According to r²SCAN, SrPt6B4 (P-3m1) has an electric field gradient Vzz at Sr of 6.86 ×10²¹ V/m², a ηQ(Sr) of 0.00, a magnitude of the Sr quadrupole coupling constant of 50.6 MHz and a max. NQR freq. (Sr) of 8.43 MHz.
According to r²SCAN, LaRuPdGe2 (I-4m2, No. 119) has an electric field gradient Vzz at Ge of -6.35 ×10²¹ V/m², a ηQ(Ge) of 0.92, a magnitude of the Ge quadrupole coupling constant of 30.1 MHz and a max. NQR freq. (Ge) of 4.66 MHz.
At the r²SCAN level, La3NiAl3Sn2 (P-62m, No. 189) shows an electric field gradient Vzz at La of 4.43 ×10²¹ V/m², a ηQ(La) of 0.85, a magnitude of the La quadrupole coupling constant of 22.0 MHz, a max. NQR freq. (La) of 4.36 MHz, an electric field gradient Vzz at Ni of 1.88 ×10²¹ V/m² and a ηQ(Ni) of 0.00.
At the r²SCAN+U+rVV10 level, Cu3CdCl8 (C2/m, No. 12) shows an electric field gradient Vzz at Cd of 11.9 ×10²¹ V/m² and a ηQ(Cd) of 0.25.
At the r²SCAN+U level, Pr2CoPtO6 (P21/c, No. 14) shows an electric field gradient Vzz at Co of 8.91 ×10²¹ V/m², a ηQ(Co) of 0.54, a magnitude of the Co quadrupole coupling constant of 90.5 MHz and a max. NQR freq. (Co) of 18.8 MHz.
At the r²SCAN+U+rVV10 level, CdMnCl6 (R-3m) shows an electric field gradient Vzz at Cl of 18.1 ×10²¹ V/m², a ηQ(Cl) of 0.70, a magnitude of the Cl quadrupole coupling constant of 35.7 MHz and a max. NQR freq. (Cl) of 19.3 MHz.
At the r²SCAN+rVV10 level, ThTa6Cl18 (R-3, No. 148) shows an electric field gradient Vzz at Th of -4.93 ×10²¹ V/m², a ηQ(Th) of 0.00, a magnitude of the Th quadrupole coupling constant of 370 MHz, a max. NQR freq. (Th) of 111 MHz, an electric field gradient Vzz at Ta of -5.44 ×10²¹ V/m² and a ηQ(Ta) of 0.03.
According to r²SCAN+rVV10, C5H12ClNO (P21/c, No. 14) has an electric field gradient Vzz at O of -16.6 ×10²¹ V/m², a ηQ(O) of 0.86, a magnitude of the O quadrupole coupling constant of 10.3 MHz, a max. NQR freq. (O) of 2.79 MHz, an electric field gradient Vzz at N of 1.85 ×10²¹ V/m² and a ηQ(N) of 0.33.
According to r²SCAN+rVV10, Nb2Sb2S7 (Imm2) has an electric field gradient Vzz at Sb of -21.2 ×10²¹ V/m², a ηQ(Sb) of 0.36, a magnitude of the Sb quadrupole coupling constant of 278 MHz and a max. NQR freq. (Sb) of 81.5 MHz.
According to r²SCAN, NaAc(TeO3)2 (C2/c) has an electric field gradient Vzz at Na of -1.68 ×10²¹ V/m², a ηQ(Na) of 0.02, a magnitude of the Na quadrupole coupling constant of 4.22 MHz, a max. NQR freq. (Na) of 2.11 MHz, an electric field gradient Vzz at Ac of 13.4 ×10²¹ V/m² and a ηQ(Ac) of 0.39.
According to r²SCAN, BaPtSi3 (I4mm, No. 107) has an electric field gradient Vzz at Ba of 3.58 ×10²¹ V/m², a ηQ(Ba) of 0.00, a magnitude of the Ba quadrupole coupling constant of 20.4 MHz and a max. NQR freq. (Ba) of 10.2 MHz.
At the r²SCAN+U level, CaCo(PO4)2 (C2/m, No. 12) shows an electric field gradient Vzz at Ca of -3.55 ×10²¹ V/m², a ηQ(Ca) of 0.84, a magnitude of the Ca quadrupole coupling constant of 3.50 MHz, a max. NQR freq. (Ca) of 0.694 MHz, an electric field gradient Vzz at Co of 14.1 ×10²¹ V/m² and a ηQ(Co) of 0.28.
According to r²SCAN, V2IrC (R3m) has an electric field gradient Vzz at C of 0.30 ×10²¹ V/m² and a ηQ(C) of 0.00.
According to r²SCAN, Fe6NiPt12 (R-3, No. 148) has an electric field gradient Vzz at Fe of -0.78 ×10²¹ V/m², a ηQ(Fe) of 0.95 and a ηQ(Ni) of 0.00.
According to r²SCAN, V4Ni5 (I4/mmm, No. 139) has an electric field gradient Vzz at V of 0.92 ×10²¹ V/m², a ηQ(V) of 0.44, a magnitude of the V quadrupole coupling constant of 1.16 MHz and a max. NQR freq. (V) of 0.243 MHz.
According to r²SCAN, CaAgAlF6 (P-31c) has an electric field gradient Vzz at Ag of 2.35 ×10²¹ V/m², a ηQ(Ag) of 0.00, an electric field gradient Vzz at Ca of 3.66 ×10²¹ V/m², a ηQ(Ca) of 0.00, a magnitude of the Ca quadrupole coupling constant of 3.61 MHz and a max. NQR freq. (Ca) of 0.774 MHz.